First-principles data

Task: estimate the HSE06 with spin–orbit coupling result for free carriers (electrons) in GeO<sub>2</sub> in Ama2.
Answer: thermopower S with 1e+18 carriers/cm³ at 300 K -400 μV/K, thermopower S with 1e+19 carriers/cm³ at 300 K -210 μV/K and thermopower S with 1e+20 carriers/cm³ at 300 K -67 μV/K